Simulation summary

Mg5PdAg2 (space group Pbam)
functional: r²SCAN
hyperbolic spectral bandwidth Δ(ħω): 0.00 eV
avg. Im ε_inter for λ from 800 to 2500 nm: 26

palladium monotelluride (PdTe) (space group R-3m)
functional: r2SCAN+rVV10
hyperbolic spectral bandwidth Δ(ħω): 0.00 eV
avg. Im ε_inter for λ from 800 to 2500 nm: 36